Computed values

1. AlB3 in R-3m: PBEsol with the coupling to phonons Sommerfeld coefficient γ 3.59 mJ/(mol K²)
2. GaLiZn in P63/mmc: DFT (r2SCAN) share of sunlight that a flat surface absorbs 27 %, plasmonic quality −ε1/ε2 at 300 nm 1.86, reflectance at 300 nm 78 %, transmittance of daylight through a film 10 nm thick 19 %, contrast of the reflectance between polarisations at 300 nm 9 points